First-principles data

KCsGeSe2S [C2/m] by r2SCAN+rVV10 → E_above_hull 5 meV/atom, cohesive energy 3.44 eV atom⁻¹, density 3.67 g/cc
osarsite (OsAsS) [P21/c] by r²SCAN → E_above_hull 0.0 meV/atom, cohesive energy 5.09 eV atom⁻¹, density 10.03 g/cc, formation energy with SOC -0.424 eV atom⁻¹; vs experimental value: density = 10.07 g/cm³ (arsenopyrite type, 298 K, X-ray density)
C14H8Br2 [P21] by r2SCAN+rVV10 → E_above_hull 154 meV/atom, cohesive energy 5.37 eV atom⁻¹, density 2.08 g/cc
NpK2Br4Cl2 [C2/m] by r2SCAN+U → E_above_hull 16 meV/atom, density 3.77 g/cc
PdSeS [P212121] by r2SCAN+rVV10 → E_above_hull 14 meV/atom, cohesive energy 3.73 eV atom⁻¹, density 5.86 g/cc
silver bismuth oxide (AgBiO2) [P21/m] by r2SCAN+rVV10 → E_above_hull 48 meV/atom, cohesive energy 3.71 eV atom⁻¹, density 8.64 g/cc, formation energy with SOC -0.757 eV atom⁻¹
NaBa4B3N6 [Im-3m] by r²SCAN → E_above_hull 0.0 meV/atom, cohesive energy 5.22 eV atom⁻¹, density 4.62 g/cc; vs experimental value: density = 4.61 g/cm³ (cubic, calculated from X-ray cell)
rubidium silver tantalum chloride (RbAg2TaCl8) [P-1] by r2SCAN+rVV10 → E_above_hull 82 meV/atom, cohesive energy 3.57 eV atom⁻¹, density 4.17 g/cc, formation energy with SOC -1.402 eV atom⁻¹
K2AsP2 [Fmmm] by r2SCAN+rVV10 → E_above_hull 15 meV/atom, cohesive energy 2.94 eV atom⁻¹, density 2.47 g/cc
Rb2YNpO6 [Fm-3m] by r²SCAN → E_above_hull 21 meV/atom, cohesive energy 5.55 eV atom⁻¹, density 6.20 g/cc, formation energy with SOC -2.892 eV atom⁻¹
Rb3BrCl6 [Pbam] by r2SCAN+rVV10 → E_above_hull 73 meV/atom, cohesive energy 2.60 eV atom⁻¹, density 2.97 g/cc
Ba2CaIn2As4 [C2/m] by r2SCAN+rVV10 → E_above_hull 8 meV/atom, cohesive energy 3.75 eV atom⁻¹, density 5.43 g/cc
cesium mercury sulfide (Cs2Hg3S4) [Ibam] by r2SCAN+rVV10 → E_above_hull 0.0 meV/atom, cohesive energy 2.54 eV atom⁻¹, density 6.33 g/cc, formation energy with SOC -0.759 eV atom⁻¹
C11H9Cl2NO2 [P-1] by r2SCAN+rVV10 → E_above_hull 382 meV/atom, cohesive energy 4.87 eV atom⁻¹, density 1.61 g/cc
francium lithium chloride (FrLi3Cl4) [Cmcm] by r²SCAN → E_above_hull 25 meV/atom, density 3.43 g/cc, formation energy with SOC -2.086 eV atom⁻¹
calcium cerium hafnium arsenide (Ca2CeHfAs4) [P2/m] by r²SCAN → E_above_hull 18 meV/atom, cohesive energy 4.67 eV atom⁻¹, density 5.88 g/cc, formation energy with SOC -1.427 eV atom⁻¹